DFT results

AgAlCl₄ (No. 82) | r2SCAN+rVV10 | modulus of rigidity (G): 3.2 GPa | E-modulus: 8.9 GPa | lateral contraction ratio ν: 0.39 | density: 2.88 g cm⁻³ | incompressibility K: 13.1 GPa | universal anisotropy: 2.2
BiSb₂Te₃ (No. 164) | r2SCAN+rVV10 | modulus of rigidity (G): 20.9 GPa | E-modulus: 51.7 GPa | lateral contraction ratio ν: 0.24 | density: 6.95 g cm⁻³ | incompressibility K: 30.0 GPa | universal anisotropy: 2.3
KSbO₂ (No. 15) | r2SCAN | modulus of rigidity (G): 18.4 GPa | E-modulus: 46.1 GPa | lateral contraction ratio ν: 0.25 | density: 4.25 g cm⁻³ | incompressibility K: 23.2 GPa | universal anisotropy: 3.4
trirutile MgSb₂O₆ | r2SCAN | modulus of rigidity (G): 107 GPa | E-modulus: 270 GPa
Sc₂VCo₃ (No. 166) | r2SCAN | modulus of rigidity (G): 65.7 GPa | E-modulus: 174 GPa | lateral contraction ratio ν: 0.32 | density: 6.40 g cm⁻³ | incompressibility K: 162 GPa | universal anisotropy: 1.1
MgAg6Ge (P4/mmm) | r2SCAN | modulus of rigidity (G): 19.8 GPa | E-modulus: 55.4 GPa | lateral contraction ratio ν: 0.40 | density: 8.87 g cm⁻³ | incompressibility K: 91.1 GPa | universal anisotropy: 7.2
Y3Mg3PtCuAg (P-6) | r2SCAN | modulus of rigidity (G): 22.7 GPa | E-modulus: 61.3 GPa | lateral contraction ratio ν: 0.35 | density: 5.90 g cm⁻³ | incompressibility K: 67.3 GPa | universal anisotropy: 1.5
Fe₅Co₃ (No. 139) | r2SCAN | modulus of rigidity (G): 121 GPa | E-modulus: 303 GPa | lateral contraction ratio ν: 0.26 | density: 8.31 g cm⁻³ | incompressibility K: 206 GPa | universal anisotropy: 0.35
LiCaMgAlS₄ (No. 7) | PBEsol | modulus of rigidity (G): 23 GPa | E-modulus: 57 GPa
orthorhombic Ca₃AsN | r2SCAN | modulus of rigidity (G): 50 GPa | E-modulus: 119 GPa
C₆H₄CuN₄O₂ (No. 14) | r2SCAN+rVV10 | modulus of rigidity (G): 8.0 GPa | E-modulus: 21.4 GPa | lateral contraction ratio ν: 0.34 | density: 2.15 g cm⁻³ | incompressibility K: 21.5 GPa | universal anisotropy: 3.9
Hf₃IrCu₂ (No. 164) | r2SCAN | modulus of rigidity (G): 55.1 GPa | E-modulus: 148 GPa | lateral contraction ratio ν: 0.35 | density: 13.9 g cm⁻³ | incompressibility K: 159 GPa | universal anisotropy: 0.32
ordered TaW₂.₅Mo₂.₅ (No. 12) | r2SCAN | modulus of rigidity (G): 131 GPa | E-modulus: 341 GPa
Y2RhIr3Ga4 (P-4m2) | r2SCAN | modulus of rigidity (G): 31.0 GPa | E-modulus: 87.1 GPa | lateral contraction ratio ν: 0.40 | density: 10.5 g cm⁻³ | incompressibility K: 150 GPa | universal anisotropy: 0.34
La₂Pd₃PtGa₂ (No. 156) | r2SCAN | modulus of rigidity (G): 32.2 GPa | E-modulus: 86.9 GPa | lateral contraction ratio ν: 0.35 | density: 9.38 g cm⁻³ | incompressibility K: 93.4 GPa | universal anisotropy: 0.23
YAg₄In (No. 216) | r2SCAN | modulus of rigidity (G): 40.2 GPa | E-modulus: 105 GPa | lateral contraction ratio ν: 0.31 | density: 8.79 g cm⁻³ | incompressibility K: 92.0 GPa | universal anisotropy: 0.21
Ti₂TaSi₂ (No. 127) | r2SCAN | modulus of rigidity (G): 118 GPa | E-modulus: 288 GPa | lateral contraction ratio ν: 0.23 | density: 7.27 g cm⁻³ | incompressibility K: 171 GPa | universal anisotropy: 0.37
RbLi₆TaO₆ (No. 166) | r2SCAN | modulus of rigidity (G): 63.4 GPa | E-modulus: 158 GPa | lateral contraction ratio ν: 0.24 | density: 4.73 g cm⁻³ | incompressibility K: 102 GPa | universal anisotropy: 0.49
Ag3Au3In2 (Pmmm) | r2SCAN | modulus of rigidity (G): 21.1 GPa | E-modulus: 59.5 GPa | lateral contraction ratio ν: 0.41 | density: 12.9 g cm⁻³ | incompressibility K: 107 GPa | universal anisotropy: 2.2
Zr₂Ni₂Sn (No. 127) | r2SCAN | modulus of rigidity (G): 67 GPa | E-modulus: 175 GPa
YRh₄ZnGa₂ (No. 123) | r2SCAN | modulus of rigidity (G): 72.1 GPa | E-modulus: 190 GPa | lateral contraction ratio ν: 0.32 | density: 9.85 g cm⁻³ | incompressibility K: 174 GPa | universal anisotropy: 0.04
Nb₃FeB₇ (No. 63) | r2SCAN | modulus of rigidity (G): 212 GPa | E-modulus: 512 GPa | lateral contraction ratio ν: 0.21 | density: 6.85 g cm⁻³ | incompressibility K: 294 GPa | universal anisotropy: 0.00
La2Pd9Ag (P4/mmm) | r2SCAN | modulus of rigidity (G): 36.8 GPa | E-modulus: 101 GPa | lateral contraction ratio ν: 0.37 | density: 10.6 g cm⁻³ | incompressibility K: 126 GPa | universal anisotropy: 0.55
Er3Pd20P6 (Fm-3m) | r2SCAN | modulus of rigidity (G): 39.9 GPa | E-modulus: 111 GPa | lateral contraction ratio ν: 0.39 | density: 10.4 g cm⁻³ | incompressibility K: 169 GPa | universal anisotropy: 0.25